First-principles data

According to r2SCAN, YMgPd2As2 in P63/mmc has a density of states at the Fermi level of 0.23 per eV per atom.
According to r2SCAN+rVV10, FrHPo in Amm2, #38 has a density of states at the Fermi level of 0.47 per eV per atom.